First-principles data

Calculations on chalcopyrite LiInSe2 in I-42d with HSE06 yield a calculated VBM–CBM gap of 2.61 eV. In experiments on LiInSe2 (Pna21), the band gap is 2.83 eV (298 K).
Calculations on Fe3Ir2Pd in P4/mmm with r2SCAN yield a mean Bader basin volume V_Bader of Fe of 9.9 Å3, a mean Bader basin volume V_Bader of Ir of 17.3 Å3 and a mean Bader basin volume V_Bader of Pd of 16.6 Å3.